First-principles data

[band alignment in G0W0 (on r²SCAN's bands)] ordered GeTe0.75Se0.25 in P2/c, (010) surface (remark: the crystal distorts in a learned potential): lower of the G0W0 driving forces for HER and OER on the most stable facet at pH 7 = -0.41 eV